Compound; Space group; Method; HSE06+SOC band gap of the bands used [eV]
BeCd₄S₅; I4̄, #82; r2SCAN's bands fitted to HSE06's (with spin-orbit coupling); 2.61